Computed values

cubic Be3HgS4 (P-43m, No. 215) was studied in PET-OMat-S (machine-learned potential), where its volume of the unit cell equals 137.8 Å³ and its number of atoms in the cell equals 8. trigonal Au2CuSn3 (P-3m1, No. 164) was studied in GGA-PBEsol, where its volume of the unit cell equals 253.0 Å³ and its number of atoms in the cell equals 12. Within r2SCAN+rVV10, KC8Br (Pmmm) is found to have a volume of the unit cell of 144.8 Å³, a number of atoms in the cell of 10 and a volume per atom of 14.48 Å³. hexagonal Au2Ni3Y (P6/mmm, No. 191) was studied in SevenNet-l3i5 (machine-learned potential), where its volume of the unit cell equals 99.16 Å³, its number of formula units Z equals 1 and its volume per atom equals 16.53 Å³. Within r2SCAN+SOC, hexagonal AlCNbZr (P63mc, No. 186) is found to have a volume of the unit cell of 126.6 Å³ and a number of atoms in the cell of 8. Within r²SCAN, orthorhombic BPdPt (Fdd2, No. 43) is found to have a volume of the unit cell of 620.0 Å³, a number of formula units Z of 16 and a volume per atom of 12.92 Å³. Within r²SCAN, CdCr2Te4 (Fd-3m) is found to have a volume of the unit cell of 1590 Å³ and a number of atoms in the cell of 56. Ni5PtCo2 (I4/mmm) was studied in PET-OMat-S (machine-learned potential), where its volume of the unit cell (Z = 2) equals 184.4 Å³. Within HSE, tetragonal Au2GeS4Zn (I-42m, No. 121) is found to have a volume of the unit cell (Z = 2) of 341.6 Å³. Ti4TaMn2Si (I4/mcm) was studied in r²SCAN, where its volume of the unit cell equals 505.0 Å³ and its number of formula units Z equals 4. tetragonal CoHf3 (P4/mmm, No. 123) was studied in SevenNet-0 (machine-learned potential) (remark: doubtful: it relaxed to a cell whose proportions differ from the given one's by over 8%), where its volume of the unit cell equals 76.13 Å³ and its number of atoms in the cell equals 4. CaMgSe2 (P4/mmm) was studied in r²SCAN, where its volume of the unit cell equals 94.25 Å³, its number of atoms in the cell equals 4 and its volume per atom equals 23.56 Å³.